DFT results

KIrGe (P4/nmm) by r²SCAN -> calculated E_g 0.00 eV